La5Ru3Ge2 (I213) | r2SCAN meta-GGA | reflectance (450 nm): 51 % | reflectance (550 nm): 55 % | reflectance (633 nm): 56 % | reflectance (650 nm): 55 %
Ca3Au5 (P-62m) | r2SCAN meta-GGA | reflectance (450 nm): 55 % | reflectance (550 nm): 55 % | reflectance (633 nm): 57 % | reflectance (650 nm): 58 %
Y8GeAs3Te4 (R-3m) | r2SCAN+rVV10 | reflectance (450 nm): 32 % | reflectance (550 nm): 29 % | reflectance (633 nm): 29 % | reflectance (650 nm): 29 %
TiMoGe (Pmmn) | r2SCAN meta-GGA | reflectance (450 nm): 55 % | reflectance (550 nm): 53 % | reflectance (633 nm): 54 % | reflectance (650 nm): 55 %
BaRhZn3 (C2/m) | r2SCAN meta-GGA | reflectance (450 nm): 53 % | reflectance (550 nm): 57 % | reflectance (633 nm): 57 % | reflectance (650 nm): 57 %
Pd5GaAl2 (Pbam) | r2SCAN meta-GGA | reflectance (450 nm): 53 % | reflectance (550 nm): 58 % | reflectance (633 nm): 62 % | reflectance (650 nm): 62 %
BaSrCuGe2Si (Fmmm) | r2SCAN meta-GGA | reflectance (450 nm): 39 % | reflectance (550 nm): 44 % | reflectance (633 nm): 42 % | reflectance (650 nm): 42 %
Ca4Mg3 (R-3) | r2SCAN meta-GGA | reflectance (450 nm): 57 % | reflectance (550 nm): 61 % | reflectance (633 nm): 71 % | reflectance (650 nm): 73 %
SrRhGe (P4/nmm) | r2SCAN+rVV10 | reflectance (450 nm): 33 % | reflectance (550 nm): 42 % | reflectance (633 nm): 54 % | reflectance (650 nm): 55 %
Ca6PtAg (Amm2) | r2SCAN meta-GGA | reflectance (450 nm): 57 % | reflectance (550 nm): 69 % | reflectance (633 nm): 72 % | reflectance (650 nm): 72 %
Mg3Rh3In2 (Pmmm) | r2SCAN meta-GGA | reflectance (450 nm): 41 % | reflectance (550 nm): 51 % | reflectance (633 nm): 58 % | reflectance (650 nm): 58 %
Pd2RhS2 (Ibam) | r2SCAN meta-GGA | reflectance (450 nm): 53 % | reflectance (550 nm): 56 % | reflectance (633 nm): 55 % | reflectance (650 nm): 55 %
LaVSn3 (P63/mmc) | r2SCAN meta-GGA | reflectance (450 nm): 54 % | reflectance (550 nm): 60 % | reflectance (633 nm): 59 % | reflectance (650 nm): 59 %
Ba7Sn3N2 (Cmmm) | r2SCAN meta-GGA | reflectance (450 nm): 43 % | reflectance (550 nm): 41 % | reflectance (633 nm): 40 % | reflectance (650 nm): 41 %
Mg14GaSi (P-6m2) | r2SCAN meta-GGA | reflectance (450 nm): 86 % | reflectance (550 nm): 86 % | reflectance (633 nm): 86 % | reflectance (650 nm): 86 %
Au5Zn6 (Immm) | r2SCAN meta-GGA | reflectance (450 nm): 63 % | reflectance (550 nm): 73 % | reflectance (633 nm): 78 % | reflectance (650 nm): 79 %